Computed values

MgLa3Ru [Pm-3m]
functional: PBEsol
conventional cell volume: 162.3 Å³
number of formula units Z: 1
volume per atom: 32.45 Å³

NbSi2CGe2 [P3m1]
functional: PET-MAD-S 1.6 (machine-learned potential)
conventional cell volume: 93.75 Å³
number of formula units Z: 1

rock-salt MnTe [Fm-3m]
functional: r2SCAN
remark: not the ground state
conventional cell volume: 202.6 Å³
number of atoms in the cell: 8
volume per atom: 25.32 Å³

rock-salt ScN [Fm-3m]
functional: LDA+SOC
conventional cell volume: 86.78 Å³
number of atoms in the cell: 8

KAm2Br6 [P-31m]
functional: r2SCAN+rVV10
conventional cell volume: 335.8 Å³
number of atoms in the cell: 9

MoCrRu4ZnAl [P4/mmm]
functional: PBEsol
conventional cell volume (8 atoms): 106.9 Å³
volume per atom: 13.36 Å³

Sb2S2Te [I4/mmm]
functional: PBE
conventional cell volume (Z = 2): 258.3 Å³

PtRuAl2 [Fm-3m]
functional: vdW-DF2
conventional cell volume: 235.5 Å³
number of atoms in the cell: 16

bcc In
functional: r2SCAN+rVV10
conventional cell volume (2 atoms): 52.23 Å³

DyFeC2 [Amm2]
functional: r2SCAN
conventional cell volume: 98.72 Å³
number of atoms in the cell: 8
volume per atom: 12.34 Å³

NbCu [P63/mmc]
functional: r2SCAN
conventional cell volume (Z = 2): 65.27 Å³
volume per atom: 16.32 Å³

C40 TiSi2 [P6222]
functional: HSE06
conventional cell volume (Z = 3): 125.0 Å³
volume per atom: 13.88 Å³

TaMo5HTe6I2 [P31]
functional: r2SCAN
conventional cell volume (45 atoms): 1161 Å³

InSb3Te6 [Pm]
functional: LDA
conventional cell volume: 309.8 Å³
number of atoms in the cell: 10
volume per atom: 30.98 Å³

AgBiNpS4 [Imma]
functional: r2SCAN+rVV10
conventional cell volume (28 atoms): 720.4 Å³

Rb2TcCl2I4 [C2/m]
functional: MACE-MPA-0 (machine-learned potential)
conventional cell volume: 727.6 Å³
number of formula units Z: 2

gittinsite (CaZrSi2O7)
functional: MACE-MPA-0 (machine-learned potential)
conventional cell volume: 283.5 Å³
number of formula units Z: 2

Pt2IrCu3 [P4/mmm]
functional: HSE06
conventional cell volume (6 atoms): 80.49 Å³

ordered TaSe0.75S1.25 [Cm]
functional: rVV10
conventional cell volume (24 atoms): 516.2 Å³

HgPb3Sn2Te6 [C2/m]
functional: PBEsol
conventional cell volume: 755.8 Å³
number of formula units Z: 2

Ca2V2O7 [P41212]
functional: r2SCAN
conventional cell volume: 600.2 Å³
number of formula units Z: 4

Co2CuAl4 [I4/mmm]
functional: PBEsol
conventional cell volume (14 atoms): 186.3 Å³
volume per atom: 13.30 Å³

HfTi3PtB7 [P-3m1]
functional: r2SCAN
conventional cell volume (Z = 2): 235.0 Å³

PbMgI4 [C2/m]
functional: HSE06+D3
conventional cell volume (12 atoms): 438.7 Å³

WVS4 [P-6m2]
functional: PBE+D3(BJ)
conventional cell volume: 101.8 Å³
number of atoms in the cell: 6
volume per atom: 16.97 Å³

CaAu2In [P4/mmm]
functional: PET-OMAD-S (machine-learned potential)
conventional cell volume: 83.36 Å³
number of formula units Z: 1

TaMo4W [Amm2]
functional: r2SCAN+SOC
conventional cell volume: 192.1 Å³
number of atoms in the cell: 12

MgNi3Zn4 [P4/mmm]
functional: r2SCAN
conventional cell volume (Z = 1): 101.3 Å³

CoFeF7 [Imma]
functional: r2SCAN
conventional cell volume (36 atoms): 488.2 Å³

HoLaCo10 [Imm2]
functional: PBE
conventional cell volume: 338.2 Å³
number of formula units Z: 2

BiCoO3 [R3c]
functional: LDA
conventional cell volume (hexagonal axes, 30 atoms): 321.2 Å³

KGaTe2 [I-42d]
functional: r2SCAN+rVV10
conventional cell volume (Z = 4): 561.9 Å³
volume per atom: 35.12 Å³